Formula & Symmetry & Theory & Barrier to sliding [meV/Å²] & Barrier to sliding, at the harder gap if there are two [meV/Å²] \\
\hline
K$_2$La$_2$Se$_3$ & R$\bar{3}$m & r2SCAN+rVV10 & 0.24 & 0.24 \\
1T-Gd$_2$CCl$_2$ & - & r2SCAN+rVV10 & 1.15 & 1.15 \\